First-principles data

Al3NiRu2 [Pmmm] by PET-MAD-S 1.6 (machine-learned potential) → unit-cell volume 153.6 Å³, number of formula units Z 2
InF3 [Pm-3m] by GGA-PBE → unit-cell volume 73.72 Å³, number of atoms in the cell 4, volume per atom 18.43 Å³
CdZn2Te3 [P3m1] by GGA-PBE → unit-cell volume 190.0 Å³, number of atoms in the cell 6
Cd3HgS4 [P-4m2] by Stillinger-Weber (force field) → unit-cell volume (8 atoms) 199.3 Å³
Pd6CoTa [P-6m2] by PET-OMat-S (machine-learned potential) → unit-cell volume 120.2 Å³, number of atoms in the cell 8
NbNa3O8 [I-42m] by MACE-MPA-0 (machine-learned potential) → unit-cell volume 324.3 Å³, number of formula units Z 2
Cu2CoSnSe4 (copper cobalt tin selenide) [Fmm2] by GGA-PBEsol → unit-cell volume (32 atoms) 697.8 Å³, volume per atom 21.81 Å³
K3MgZn2As3O12 [C2] by SevenNet-l3i5 (machine-learned potential) → unit-cell volume 758.0 Å³, number of atoms in the cell 42
Cs2PdBr6 (cesium hexabromopalladate(IV)) [I4/mmm] by optB86b-vdW → unit-cell volume 584.5 Å³, number of formula units Z 2, volume per atom 32.47 Å³
Ru3Ti5 [P4/mmm] by GGA-PBEsol → unit-cell volume 116.7 Å³, number of formula units Z 1
Al4Ni8Ti2ScZr [I4/mmm] by PET-OMat-S (machine-learned potential) → unit-cell volume 429.2 Å³, number of formula units Z 2, volume per atom 13.41 Å³
GaSnO3 [P-31m] by GGA-PBEsol → unit-cell volume (10 atoms) 147.6 Å³, volume per atom 14.76 Å³
Ni3Cu2Ge2 [R-3m] by r²SCAN → unit-cell volume (hexagonal axes, 21 atoms) 253.9 Å³
WMoRuCu [Pmm2] by r²SCAN → unit-cell volume (4 atoms) 56.65 Å³, volume per atom 14.16 Å³
Ni2AuIn [P4/mmm] by GGA-PBEsol → unit-cell volume (Z = 1) 56.58 Å³, volume per atom 14.15 Å³
CrCo2Al [Fm-3m] by GGA-PBEsol → unit-cell volume (16 atoms) 179.1 Å³
GaInY2O6 [P-6m2] by MACE-MPA-0 (machine-learned potential) → unit-cell volume 137.3 Å³, number of atoms in the cell 10, volume per atom 13.73 Å³
Rb2Ge2Se5 [Cmcm] by r2SCAN+rVV10 → unit-cell volume (Z = 8) 2478 Å³, volume per atom 34.41 Å³
Co5Fe5V2Y [Imm2] by GGA-PBE → unit-cell volume 327.1 Å³, number of atoms in the cell 26
Cs2HgGeCl6 [Amm2] by PET-OMAD-S (machine-learned potential) → unit-cell volume 585.0 Å³, number of formula units Z 2, volume per atom 29.25 Å³
Sc4SbS2 [Cmcm] by PET-OMAD-S (machine-learned potential) → unit-cell volume 551.4 Å³, number of formula units Z 4, volume per atom 19.69 Å³
Ni4Pd2Co3Fe3 [Cm] by SevenNet-l3i5 (machine-learned potential) → unit-cell volume (24 atoms) 277.5 Å³
W2SeTe3 [P3m1] by PBE+D3(BJ) → unit-cell volume 138.5 Å³, number of formula units Z 1
LaAg2Sn2 [I4/mmm] by r²SCAN → unit-cell volume 247.0 Å³, number of formula units Z 2
GaBr2 (gallium dibromide) [C2/m] by r2SCAN+rVV10 → unit-cell volume (12 atoms) 376.3 Å³, volume per atom 31.36 Å³
InScLa [P4/nmm] by r²SCAN → unit-cell volume 180.9 Å³, number of formula units Z 2
ZrBi2SnO6 [R3] by HSE06 → unit-cell volume (hexagonal axes) 460.8 Å³, number of formula units Z 3
Be2MgP2 [P-3m1] by SevenNet-l3i5 (machine-learned potential) → unit-cell volume 71.81 Å³, number of atoms in the cell 5
Ag8Ge [I4/mmm] by vdW-DF-cx → unit-cell volume 304.1 Å³, number of atoms in the cell 18, volume per atom 16.90 Å³
ZnBaB2O5 [C2] by r2SCAN+rVV10 → unit-cell volume (Z = 2) 231.7 Å³, volume per atom 12.87 Å³
KMnFeF6 [C2/c] by PBE+U → unit-cell volume (Z = 4) 604.8 Å³
GaFe2YC [Cmcm] by GGA-PBEsol → unit-cell volume 271.4 Å³, number of formula units Z 4, volume per atom 13.57 Å³